DFT results

[r2SCAN+rVV10] HoAgTe₂ (No. 113), at 300 K: median mean free path Λ of thermal energy carriers = 31 nm, median phonon group velocity (heat-carrying modes) = 1.6 km/s, median lifetime of heat-carrying phonons = 19 ps
[HSE] (010) ordered Mg₀.₅Cd₀.₅Se surface (No. 8), 4.3 Å film: calculated band gap Eg = 3.37 eV
[HSE] (010) Cs₂Hg₃I₈·H₂O surface (No. 8), HgI termination above I, from the bulk band edges: surface electron affinity χ = 4.22 eV
[r2SCAN+U] Ru₂VO₆ (No. 58): calculated band gap Eg = 0.14 eV
[WC] SrSnSe2 (Pmc21): energy relative to the Cm phase = 8.39 meV atom⁻¹
[r²SCAN] Cu₆MgGe (No. 123): ρ_calc = 7.865 g/cm3, average nearest-neighbor distance = 2.579 angstrom, unit-cell edge length a = 3.731 angstrom, unit-cell parameter c = 7.252 angstrom, Mg-site bond length averaged over the 12 nearest neighbours = 2.642 angstrom
[GGA-PBEsol] Sr3Al2O6 (I4/mmm) (remark: without LO-TO splitting): highest optical phonon frequency at Γ = 719 cm^-1
[r²SCAN] La3Al5O12 (Ia-3d): E_above_hull = 70 meV atom⁻¹, E_coh = 6.66 eV/atom, ρ_calc = 5.18 g/cm3